r2SCAN+rVV10 gives Ta₈CoSi₃ [P4/nnc] a DFT (r2SCAN+rVV10) work of adhesion to the copper (111) surface of 4.62 J/m2 and a wetting ratio Wad/2γ with Cu(111) (r²SCAN+rVV10) of 1.24.